DFT results

Formula & Symmetry & Theory & Result & lab value \\
\hline
GaCuNiSc & F$\bar{4}$3m & PBE & density 6.84 g/cm³; cohesive energy 4.21 eV/atom; states at Fermi level 0.59 per eV per atom & - \\
Ce3GeSi5 & P-62m & PBE & density 5.80 g/cm³; energy above competing phases 18 meV/atom; cohesive energy 5.04 eV/atom; states at Fermi level 1.06 per eV per atom & - \\
La2RhPt & Pm-3m & r2SCAN & density 10.11 g/cm³; cohesive energy 5.67 eV/atom; states at Fermi level 0.44 per eV per atom & - \\
WCl$_4$ & Ccc2 & r2SCAN+U+rVV10 & density 4.28 g/cm³ & WCl4 (C2/m): density = 4.6 g/cm³ \\
trigonal Mg$_3$As$_2$ & - & r2SCAN+rVV10 & density 3.52 g/cm³; cohesive energy 3.07 eV/atom & Mg3As2 (phase not stated): density = 3.148 g/cm³ (298 K) \\
breithauptite (NiSb) & P63/mmc & r2SCAN & density 8.75 g/cm³; cohesive energy 3.85 eV/atom; states at Fermi level 0.43 per eV per atom & density = 8.639 g/cm³ (breithauptite, niccolite type, 298 K, X-ray diffraction) \\
CuCsH$_4$ & I4/mcm & r2SCAN & density 3.09 g/cm³; cohesive energy 2.29 eV/atom & - \\
SrZn5 & P6/mmm & PBEsol & density 6.441 g/cm³; mean distance to the nearest neighbour 2.700 Å; lattice constant a 5.434 Å; lattice constant c 4.179 Å; mean distance from the Zn site to its first shell of neighbours 2.648 Å & a = 5.549, c = 4.283 Å (D2d) \\
Pt$_3$Mg$_2$Sr & P6/mmm & PBEsol & density 10.46 g/cm³; states at Fermi level 0.43 per eV per atom & - \\
BeAg2F4 & P-42m & r2SCAN & density 4.24 g/cm³ & - \\
ordered GaP$_{0.5}$Sb$_{0.5}$ & P$\bar{4}$m2 & PBEsol & density 5.039 g/cm³; mean distance to the nearest neighbour 2.459 Å; lattice constant a 4.078 Å; lattice constant c 5.790 Å; mean distance from the Sb site to its 4 nearest neighbours 2.593 Å & - \\
Zn$_2$SrN$_2$ & P$\bar{3}$m1 & PBEsol & density 6.176 g/cm³; mean distance to the nearest neighbour 2.220 Å; lattice constant a 3.513 Å; lattice constant c 6.198 Å; mean distance from the N site to its 4 nearest neighbours 2.133 Å & - \\